Computed values

U3PaRb4Te8 in No. 166
functional: r2SCAN+rVV10
ΔE_hull: 9 meV/atom
atomisation energy per atom: 4.23 eV per atom
Fermi-level density of states: 0.26 per eV per atom
band-structure Sommerfeld coefficient γ_band: 9.9 mJ/(mol K²)
density ρ: 6.28 g cm⁻³
energy of formation including the spin-orbit interaction: -1.188 eV per atom

Ti5P3 in No. 62
functional: DFT-r2SCAN
ΔE_hull: 22 meV/atom
atomisation energy per atom: 5.42 eV per atom
Fermi-level density of states: 0.56 per eV per atom
band-structure Sommerfeld coefficient γ_band: 10.48 mJ/(mol K²)
density ρ: 4.70 g cm⁻³
experimental value: Ti5P3 (P63/mcm): density = 4.69 g/cm³ (crystal or theoretical maximum density)

NbTiC2 in No. 123
functional: DFT-r2SCAN
ΔE_hull: 7 meV/atom
atomisation energy per atom: 7.43 eV per atom
Fermi-level density of states: 0.30 per eV per atom
band-structure Sommerfeld coefficient γ_band: 2.84 mJ/(mol K²)
density ρ: 6.37 g cm⁻³

Zr2S in No. 164
functional: DFT-r2SCAN
ΔE_hull: 6 meV/atom
atomisation energy per atom: 6.02 eV per atom
Fermi-level density of states: 0.33 per eV per atom
band-structure Sommerfeld coefficient γ_band: 2.31 mJ/(mol K²)
density ρ: 5.84 g cm⁻³

MnAgTe3 in No. 148
functional: r2SCAN+rVV10
ΔE_hull: 91 meV/atom
atomisation energy per atom: 3.01 eV per atom
Fermi-level density of states: 0.52 per eV per atom
band-structure Sommerfeld coefficient γ_band: 6.15 mJ/(mol K²)
density ρ: 6.90 g cm⁻³
energy of formation including the spin-orbit interaction: -0.182 eV per atom

Rh2NiTe2 in No. 72
functional: DFT-r2SCAN
ΔE_hull: 32 meV/atom
atomisation energy per atom: 4.30 eV per atom
Fermi-level density of states: 0.34 per eV per atom
band-structure Sommerfeld coefficient γ_band: 4.05 mJ/(mol K²)
density ρ: 9.93 g cm⁻³
energy of formation including the spin-orbit interaction: -0.272 eV per atom

CuAuZnAl in F-43m
functional: DFT-r2SCAN
ΔE_hull: 73 meV/atom
atomisation energy per atom: 3.31 eV per atom
Fermi-level density of states: 0.18 per eV per atom
band-structure Sommerfeld coefficient γ_band: 1.64 mJ/(mol K²)
density ρ: 10.25 g cm⁻³
energy of formation including the spin-orbit interaction: -0.230 eV per atom

SrEuAsBr in R3m
functional: r2SCAN+rVV10
ΔE_hull: 7 meV/atom
atomisation energy per atom: 4.05 eV per atom
Fermi-level density of states: 0.16 per eV per atom
band-structure Sommerfeld coefficient γ_band: 1.48 mJ/(mol K²)
density ρ: 5.26 g cm⁻³

OsPr3 in No. 62
functional: DFT-r2SCAN
remark: 4f levels left out
ΔE_hull: 6 meV/atom
Fermi-level density of states: 0.93 per eV per atom
band-structure Sommerfeld coefficient γ_band: 8.72 mJ/(mol K²)
density ρ: 8.36 g cm⁻³
energy of formation including the spin-orbit interaction: -0.097 eV per atom

CuMg in No. 166
functional: DFT-r2SCAN
ΔE_hull: 48 meV/atom
atomisation energy per atom: 2.87 eV per atom
Fermi-level density of states: 0.44 per eV per atom
band-structure Sommerfeld coefficient γ_band: 2.06 mJ/(mol K²)
density ρ: 4.67 g cm⁻³

CdEu2As2 in No. 36
functional: r2SCAN+rVV10
ΔE_hull: 0.0 meV/atom
atomisation energy per atom: 3.61 eV per atom
Fermi-level density of states: 0.10 per eV per atom
band-structure Sommerfeld coefficient γ_band: 1.15 mJ/(mol K²)
density ρ: 7.06 g cm⁻³

Al2Sc5Sb in No. 140
functional: DFT-r2SCAN
ΔE_hull: 35 meV/atom
atomisation energy per atom: 4.30 eV per atom
Fermi-level density of states: 0.72 per eV per atom
band-structure Sommerfeld coefficient γ_band: 13.52 mJ/(mol K²)
density ρ: 3.81 g cm⁻³
energy of formation including the spin-orbit interaction: -0.563 eV per atom

D019 AlTi3
functional: DFT-r2SCAN
ΔE_hull: 0.0 meV/atom
atomisation energy per atom: 4.71 eV per atom
Fermi-level density of states: 0.53 per eV per atom
band-structure Sommerfeld coefficient γ_band: 5.00 mJ/(mol K²)
density ρ: 4.28 g cm⁻³
experimental value: density = 4.3 g/cm³ (stoichiometric binary)

IrNiZr4 in No. 97
functional: DFT-r2SCAN
ΔE_hull: 18 meV/atom
atomisation energy per atom: 6.27 eV per atom
Fermi-level density of states: 1.20 per eV per atom
band-structure Sommerfeld coefficient γ_band: 16.98 mJ/(mol K²)
density ρ: 8.86 g cm⁻³
energy of formation including the spin-orbit interaction: -0.518 eV per atom

Au2Pt7Ca3 in No. 166
functional: DFT-r2SCAN
ΔE_hull: 0.0 meV/atom
atomisation energy per atom: 5.20 eV per atom
Fermi-level density of states: 0.62 per eV per atom
band-structure Sommerfeld coefficient γ_band: 17.5 mJ/(mol K²)
density ρ: 13.81 g cm⁻³
energy of formation including the spin-orbit interaction: -0.779 eV per atom

Cr2InTe4 in No. 227
functional: r2SCAN+rVV10
ΔE_hull: 21 meV/atom
atomisation energy per atom: 3.31 eV per atom
Fermi-level density of states: 0.31 per eV per atom
band-structure Sommerfeld coefficient γ_band: 5.11 mJ/(mol K²)
density ρ: 5.99 g cm⁻³
energy of formation including the spin-orbit interaction: -0.422 eV per atom